First-principles data

According to LDA (VWN), ε-titanium dihydride in I4/mmm (remark: doubtful: it includes the strain energy of another functional's geometry) has an energy difference ΔE with respect to the fluorite structure of -2.27 meV per atom.